| crystal | space group | theory | result |
|---|---|---|---|
| Ga8P3As4Sb | Pm | DFT-r2SCAN | volume of the unit cell 359.7 Å³; number of atoms in the cell 16 |
| CdMn₄VO₈ | #5 | PBE+U | volume of the conventional unit cell 700.0 Å³; number of atoms in the cell 56 |
| WHf₂SiO₈ | #119 | MACE-MPA-0 (machine-learned potential) | conventional cell volume (24 atoms) 290.3 Å³ |
| GaIn₅P₅Sb | #25 | PET-MAD-S 1.6 (machine-learned potential) | unit cell volume (12 atoms) 313.1 Å³; volume per atom 26.09 Å³ |
| CrNbTe₅ | #11 | DFT-r2SCAN | cell volume 403.6 Å³; number of atoms in the cell 14; volume per atom 28.83 Å³ |
| ZnEr₂BaO₅ | #62 | B3LYP | volume of the conventional unit cell (Z = 4) 501.8 Å³ |
| HgSn2Bi2 | I4/mmm | r2SCAN+rVV10 | cell volume (10 atoms) 349.4 Å³ |
| Au₃AgLa₂ | #69 | DFT-r2SCAN | unit cell volume 1169 Å³; number of formula units Z 8 |